DFT results

Compound  Symmetry  System  Functional  Remark  Magnetic moment per atom [Bohr magnetons per atom]  measured
Ba<sub>2</sub>LuCuO<sub>4</sub>  P4/mmm, tetragonal  -  r²SCAN  -  0.00  -
Ca<sub>2</sub>O(OH)<sub>2</sub>  R-3m, rhombohedral  -  r²SCAN+rVV10  -  0.00  -
BPO<sub>4</sub>  I-43d, cubic  -  r²SCAN  -  0.00  -
Sr<sub>2</sub>GaSn  Amm2, orthorhombic  -  r²SCAN  -  0.00  -
Gd<sub>2</sub>WO<sub>6</sub>  Ccce, orthorhombic  -  r²SCAN  -  0.00  -
KVFeAs2  I-4m2  -  r²SCAN  the magnetic order is undecided  0.40  -
La<sub>2</sub>CuAuGa<sub>4</sub>  Amm2, orthorhombic  -  r²SCAN+rVV10  -  0.00  -
TiMn<sub>2</sub>GaN  P4/mmm, tetragonal  -  r²SCAN  -  0.00  -
IrTeCl  P6<sub>3</sub>mc, hexagonal  -  r²SCAN+rVV10  -  0.00  -
Li<sub>3</sub>SbTe<sub>8</sub>  I4/mmm, tetragonal  -  r²SCAN+rVV10  -  0.00  -
Pb<sub>3</sub>Ta<sub>4</sub>O<sub>13</sub>  R3m, rhombohedral  -  r²SCAN  -  0.00  -
ZrICl  P2/m, monoclinic  -  r²SCAN+rVV10  -  0.00  -
Cs<sub>2</sub>NaAcI<sub>6</sub>  P2<sub>1</sub>/c, monoclinic  -  r²SCAN+rVV10  -  0.00  -
brannerite-type MgV<sub>2</sub>O<sub>6</sub>  -  -  r²SCAN  -  0.00  -
TaO2  I41/amd  -  r²SCAN  -  0.00  -
PbHgF4  P4/mmm  -  r²SCAN  -  0.00  -
Li<sub>3</sub>Ni<sub>5</sub>FeO<sub>9</sub>  Imm2, orthorhombic  -  r²SCAN+U  -  0.17  -
LuCo2Si2  I4/mmm  -  PBE  -  0.00  -
AgCrSeTe  R3m, rhombohedral  -  LDA  -  0.75  -
PaAlSi<sub>2</sub>  P-3m1, trigonal  -  r²SCAN  -  0.00  -
ZrSnCl2  P-3m1  -  r²SCAN+rVV10  -  0.00  -
NiNb<sub>4</sub>S<sub>8</sub>  P6<sub>3</sub>/mmc, hexagonal  -  r²SCAN  -  0.13  -
ZrPdAs  Pnma, orthorhombic  -  r²SCAN  -  0.00  -
TaVCN  P3m1, trigonal  in the unit cell of TaNbCN  WC  -  0.23  -
Fe<sub>3</sub>Si  P6<sub>3</sub>/mmc, hexagonal  -  r²SCAN  -  1.79  Fe3Si (D0_3, Fm-3m): saturation moment per atom = 1.15 μB (polycrystal, 300 K, MPMS magnetometry)
Ru<sub>3</sub>O<sub>5</sub>F  Cmmm, orthorhombic  -  PBE  -  0.00  -
NbCoGa5  P4/mmm  -  r²SCAN  -  0.00  -
Mo2B4C  P63/mmc  -  r²SCAN  -  0.00  -
La<sub>3</sub>MgN  Pm-3m, cubic  -  r²SCAN  the magnetic order is undecided  0.00  -
NaPb<sub>2</sub>BrF<sub>4</sub>  P4/mmm, tetragonal  -  r²SCAN  -  0.00  -
Ti4NbGaTe2  C2/m  -  r²SCAN  -  0.00  -
Cs<sub>2</sub>GeTe<sub>3</sub>  C2/m, monoclinic  -  r²SCAN+rVV10  -  0.00  -